At the r2SCAN meta-GGA level, Na3Sr3TcO8 (space group R-3m) shows an average volume per atom of 16 Å3/atom.
According to r2SCAN meta-GGA, BaCu2GaSe4 (space group I-42m) has a principal component of the electric field gradient at the selenium site of -25.0 ×10²¹ V/m² and an asymmetry parameter η of the Se EFG tensor of 0.01.
At the r²SCAN shifted to the HSE06 gap level, Ba4O10Ti3 (space group I4/mmm) shows a real part of the refractive index at 589 nm with the electric field perpendicular to c of 2.29 and a n (E ∥ c, λ = 589 nm) of 2.32.
At the r2SCAN meta-GGA level, F30SeSr7Y6 (space group R-3) shows a shortest Y–F bond length of 2.27 Å, a shortest Sr–F bond length of 2.49 Å and a shortest Y–Se bond length of 2.95 Å.